Computed values

| crystal | symmetry | system | method | result |
|---|---|---|---|---|
| cubic Ag3OI | Pm-3m | - | PBEsol | heat of formation -0.09 eV per atom |
| orthorhombic CsNbB2O6 | Pmn2_1 | - | r2SCAN | magnetic moment per atom 0.00 μB/atom |
| Sb2SeTe2 | Pm | sheet, 1 layer | PBE+D3(BJ) | cleavage energy 0.44 J/m^2 |
| K2As3 | Fmmm | - | PBE | ρ_calc 3.03 g cm⁻³; cohesive energy (E_coh) 2.55 eV per atom |